First-principles data

Compound, Space group, Case, Method, Remark, Result
C34H30N4S2, No. 2, -, r²SCAN+rVV10 shifted to the HSE06 gap, -, static refractive index n(0) 2.04; electronic dielectric constant 4.15; refractive index at 589 nm 2.41; Δn (long-wavelength limit) 0.662; Δn(589 nm) 1.422; energy at which direct absorption first reaches 1 per micrometre 1.31 eV
In4Se3S, No. 186, -, r²SCAN+rVV10, -, mean Bader atomic volume of indium 24.1 Å³; mean Bader atomic volume of selenium 33.9 Å³; mean Bader atomic volume of sulfur 31.4 Å³
ZnNdSbO, No. 129, -, DFT-r2SCAN, -, Nd–O nearest-neighbor distance 2.37 Å; Zn–Sb nearest-neighbor distance 2.71 Å
magnesium hafnium titanium nitride (Mg3HfTi2N6), No. 12, conduction electrons, r²SCAN + spin-orbit coupling, "The undoped crystal's own electrons and holes change the coefficient by 10 μV/K or more up to 10¹⁸ per cm³ at 900 K, and the second set's often at heavier doping and lower temperature too. Those values hang on the gap, and on giving electrons and holes the same relaxation time. r2SCAN usually makes a gap too narrow. HSE06 gives these bands a gap of 1.49 eV", Seebeck coefficient S at T = 600 K and doping concentration 1e+18 cm⁻³ -612 μV K⁻¹; Seebeck coefficient S at T = 600 K and doping concentration 1e+19 cm⁻³ -415 μV K⁻¹; Seebeck coefficient S at T = 600 K and doping concentration 1e+20 cm⁻³ -225 μV K⁻¹; Seebeck coefficient S at T = 600 K and doping concentration 1e+21 cm⁻³ -77 μV K⁻¹
C4H8AsOPS2, No. 2, -, DFT-HSE06, -, calculated minimum direct band gap 4.26 eV; calculated band-gap energy (incl. SOC) 4.16 eV
La-Pt-Au compound La6PtAu5, No. 71, -, DFT-r2SCAN, -, "ε″ (interband, 3 eV) 5.8; ε″ (interband, 5 eV) 11"
Y-Mg-Pd compound Y2Mg2Pd3, No. 12, -, DFT-r2SCAN, -, mean Bader atomic volume of yttrium 16.6 Å³; mean Bader atomic volume of magnesium 11.0 Å³; mean Bader atomic volume of palladium 30.3 Å³
lanthanum zinc antimonide (LaZnSb), No. 194, -, PET-MAD-S 1.6 (machine-learned potential), doubtful: it relaxed to a cell whose proportions differ from the given one's by over 8%, Voigt–Reuss–Hill shear modulus 26.68 GPa; E_Hill 68.74 GPa; c11 89.14 GPa; c12 46.71 GPa; c13 38.79 GPa; c33 67.39 GPa